{"formula": "monoclinic InSbO4", "sg": "P2_1/c", "case": "Ni_{In} center", "xc": "r²SCAN with HSE06 band edges", "zero-phonon line for electron capture in charge state +1 [eV]": 1.77, "Franck–Condon shift for electron capture at charge +1 [eV]": 0.83, "mean phonon energy of the q → q − 1 electron-capture transition with q = +1 [meV]": 66, "HR factor S, lower limit (e⁻ capture, charge state +1)": 12.6, "classical NMP barrier (e⁻ capture, initial charge state +1) [eV]": 0.27, "free-to-bound emission peak (radiative electron capture, initial q = +1) [eV]": 0.95}
{"formula": "FeSi", "sg": "Pm-3m", "case": "-1% uniaxial strain along [001]", "xc": "LDA", "atomic volume [Å3/atom]": 10.0}
{"formula": "orthorhombic Ir5Ca2B4", "sg": "Fmmm", "case": "Cu_{Ir} center (site 3 of 3), 1-in-15 replacement", "xc": "HSE06", "substitution energy E_sub [eV]": 1.85}
{"formula": "monoclinic Mn5O8", "sg": "C2/m", "case": "temp. 300 K", "xc": "r²SCAN+U", "lattice thermal conductivity κ_L in the a direction [W m-1 K-1]": 11, "lattice thermal conductivity along [010] [W m-1 K-1]": 15, "κ_ph ∥ c [W m-1 K-1]": 16}
{"formula": "trigonal AuAgPt", "sg": "P3m1", "xc": "HSE06", "computed band gap [eV]": 0.00}
{"formula": "hexagonal Zn2Hf", "sg": "P6_3/mmc", "xc": "r²SCAN", "Hf-site V_zz [×10²¹ V/m²]": -27.3, "Hf-site field-gradient asymmetry parameter": 0.00, "magnitude of the Hf quadrupole coupling constant [MHz]": 2225, "highest Hf NQR frequency [MHz]": 477, "Zn-site V_zz [×10²¹ V/m²]": 3.67, "Zn-site field-gradient asymmetry parameter": 0.00}
{"formula": "triclinic C4H20MnN4O18V6", "sg": "P-1", "xc": "r²SCAN+U+rVV10", "bandgap pressure coefficient α_P [meV/GPa]": -64.4, "computed volume deformation potential of the band gap a_V [eV]": 2.13, "computed hydrostatic deformation potential of the lowest direct gap (dE/d ln V) [eV]": 1.65, "logarithmic volume derivative of the magnetic moment": -0.10, "inverse volume compressibility [GPa]": 33.0}
{"formula": "tetragonal KRb2TeH", "sg": "P4/mmm", "xc": "PBEsol+D3", "harmonic mean of the directional hole effective masses [mₑ]": 0.706}
{"formula": "C16H14O4", "sg": "P-1", "xc": "r²SCAN+rVV10", "atomic volume [Å3/atom]": 8.5}
{"formula": "monoclinic HfO2", "sg": "P2_1/c", "case": "Cu_{i}–N_{O} pair", "xc": "r²SCAN", "binding energy E_b for N_{O}²⁺ + Cu_{i}²⁺ → (N_{O}–Cu_{i})⁴⁺ (isolated defects minus complex) [eV]": -0.34, "binding energy E_b for N_{O}⁰ + Cu_{i}²⁺ → (N_{O}–Cu_{i})²⁺ (isolated defects minus complex) [eV]": 0.98, "binding energy E_b for N_{O}⁻ + Cu_{i}²⁺ → (N_{O}–Cu_{i})⁺ (isolated defects minus complex) [eV]": 0.68, "binding energy E_b for N_{O}⁻ + Cu_{i}⁺ → (N_{O}–Cu_{i})⁰ (isolated defects minus complex) [eV]": 0.84}
{"formula": "orthorhombic Al2Ni3B2", "sg": "Cmmm", "xc": "r²SCAN", "450 nm reflectance [%]": 44, "550 nm reflectance [%]": 43, "633 nm reflectance [%]": 40, "650 nm reflectance [%]": 41}
{"formula": "orthorhombic SnPb3Te4", "sg": "Pmn2_1", "xc": "r²SCAN+rVV10 and r²SCAN", "strongest IR peak position [cm^-1]": 54, "highest infrared intensity among the vibrational modes [km/mol]": 529, "IR intensity summed over all modes [km/mol]": 2138, "highest polar LO phonon frequency [cm^-1]": 144}